{"formula": "amorphous In₀.₄₉Sn₀.₃₉Si₀.₁₂O₁.₇₅₅", "xc": "r2SCAN+rVV10", "remark": "a learned potential made the glass; this method failed its lab check; its conductivities tend to be low", "κAF at 300 K [W m-1 K-1]": 0.735, "α(300 K) [mm²/s]": 0.307}
{"formula": "NaTlTeBr₄Cl₂", "sg": "C2, #5", "xc": "PBEsol", "remark": "without LO-TO splitting", "top zone-centre optical mode [cm⁻¹]": 239}
{"formula": "barium yttrium zinc oxide (Ba₅Y₈Zn₄O₂₁)", "sg": "I4/m, #87", "case": "at 600 K", "xc": "r2SCAN", "lattice contribution to the thermal conductivity along a within one grain of size 100 nm [W m-1 K-1]": 1.6, "b-axis κph within one 100 nm crystallite [W m-1 K-1]": 1.6, "κL ∥ c (within one 100 nm grain) [W m-1 K-1]": 2.1}
{"formula": "C₄H₁₂N₂O₁₃Si₆", "sg": "C2/c, #15", "xc": "r2SCAN+rVV10", "Bader partial charge averaged over N sites [e]": -1.15, "Bader partial charge averaged over H sites [e]": 0.22, "Bader partial charge averaged over Si sites [e]": 3.35, "Bader partial charge averaged over C sites [e]": 0.30, "Bader partial charge averaged over O sites [e]": -1.67}
{"formula": "cobalt gallium boride (Co₂₁Ga₂B₆)", "sg": "Fm-3m, #225", "xc": "r2SCAN+SOC", "net spin magnetization [T]": 1.09}
{"formula": "NaVO2", "sg": "C2/m", "xc": "r2SCAN+U", "vibrational Helmholtz free energy at 50 K [meV atom⁻¹]": 64, "vibrational Helmholtz free energy at 100 K [meV atom⁻¹]": 63, "vibrational Helmholtz free energy at 200 K [meV atom⁻¹]": 57, "vibrational Helmholtz free energy at 298 K [meV atom⁻¹]": 42, "vibrational Helmholtz free energy at 600 K [meV atom⁻¹]": -38, "vibrational Helmholtz free energy at 1000 K [meV atom⁻¹]": -201}
{"formula": "strontium magnesium gold germanide (SrMgAu₂Ge)", "sg": "Imm2, #44", "xc": "r2SCAN", "volume-normalized absorption cross section of a small nanosphere in water (400–700 nm) [μm²/μm³]": 22, "volume-normalized absorption cross section of a small nanosphere in water (700–1350 nm) [μm²/μm³]": 7.6}
{"formula": "cesium lithium uranium bromide (CsLi₂UBr₆)", "sg": "C2/c, #15", "xc": "r2SCAN+U", "hull distance [meV atom⁻¹]": 67, "D_calc [g/cm³]": 3.63}
{"formula": "Ga₂AsP (100) [P-4m2] [zincblende (110)] on an Er₂O₂Se (01-11) [P-3m1] substrate", "xc": "r2SCAN+rVV10", "work per unit area to separate the interface into two free surfaces [J m⁻²]": 0.78, "shortest nearest-neighbour distance across the interface [Å]": 2.03, "interfacial dipole [eV]": 1.00}
{"formula": "Ca-Ag-Zn compound Ca₂Ag₅Zn₂", "sg": "P4/mmm, #123", "xc": "r2SCAN", "electric field gradient Vzz at Zn [×10²¹ V/m²]": -1.80, "Zn quadrupolar asymmetry parameter ηQ": 0.00, "magnitude of CQ(Zn) [MHz]": 5.32, "highest ν_NQR(Zn) [MHz]": 1.60}
{"formula": "C19H12CoN4O4", "sg": "Cc", "xc": "r2SCAN+rVV10", "spin splitting between the valence band edges [eV]": 0.09, "CBM offset between the two spin channels [eV]": 0.10}
{"formula": "GaCrB₂O₆", "sg": "R-3, #148", "case": "spins 120° spiral", "xc": "HSE06", "largest on-site spin moment [Bohr magnetons]": 2.886, "total energy with respect to the solution started from parallel spins [meV per Cr atom]": 0.628}
{"formula": "Y₂Te₂S", "sg": "Ibam, #72", "xc": "HSE06", "electronic part of the relative permittivity (εel)": 7.98, "real part of the refractive index": 2.83, "optical anisotropy Δn": 0.119, "R (below Eg)": 0.228, "clamped-ion polarisability [Å³ per formula unit]": 24.4}
{"formula": "lanthanum gold gallium silicide (La₂Au₄GaSi₃)", "sg": "P-4m2, #115", "xc": "r2SCAN", "DOS at the Fermi level [per eV per atom]": 0.36}
{"formula": "barium titanium trisulfide (BaTiS₃)", "sg": "R-3c, #167", "xc": "MACE-MPA-0 (machine-learned potential)", "E_form [eV per atom]": -1.61}
{"formula": "amorphous Ti–O (33.3 at.% Ti and 66.7 at.% O)", "case": "rhenium-for-titanium substitution, mean over sites", "xc": "HSE06", "remark": "this method missed its lab check; a learned potential made the glass; only 2 of 6 sites gave a value", "vertical charge transition level above the VBM, charge +1 to 0 [eV]": 3.87, "energy separation from the vertical +1 → 0 level up to the conduction band edge [eV]": 0.36, "vertical charge transition level above the VBM, charge -1 to 0 [eV]": 2.95, "energy separation from the vertical -1 → 0 level up to the conduction band edge [eV]": 1.26}
{"formula": "Tc/a-HfO₂ gate stack", "xc": "r2SCAN with HSE06 band edges", "remark": "a learned potential made the glass; doubtful", "p-SBH [eV]": 3.826}
{"formula": "zirconium gallium oxide (Zr₃GaO)", "sg": "Pnma, #62", "xc": "r2SCAN+rVV10", "average volume per atom [A^3/atom]": 16.9}
{"formula": "InScSe₂O₆F₂", "sg": "Pm, #6", "xc": "PBEsol", "E_form [eV per atom]": -1.89}
{"formula": "strontium zirconium oxide (Sr₃Zr₂O₇)", "sg": "I4/mmm, #139", "xc": "r2SCAN+rVV10", "G-modulus [GPa]": 82, "E-modulus [GPa]": 206}
{"formula": "Mg-In-Al compound Mg₅InAl", "sg": "P4/mmm, #123", "xc": "r2SCAN+D3(BJ)", "E_form [eV per atom]": 0.04}
{"formula": "Cs3ThU2O9", "sg": "P3m1", "xc": "r2SCAN+U", "theoretical Eg^dir [eV]": 1.59, "theoretical electronic band gap Eg with SOC included [eV]": 1.26}
{"formula": "Mn4Co3", "sg": "I4/mmm", "case": "double counting: fixed, bands: pbesol, kelvin: 600", "xc": "PBEsol+DMFT at 600 K with a fixed double counting", "minimum of the magnetic-ion character at the VBM and at the CBM (DMFT, 0 if gapless or if the gap is set by a wide band) [%]": 0.00, "average long-lived magnetic moment of the Mn atoms from DMFT [Bohr magnetons]": 3.20}
{"formula": "La-Cu compound LaCu", "sg": "Cmcm, #63", "xc": "r2SCAN", "DOS at the Fermi level [per eV per atom]": 0.75}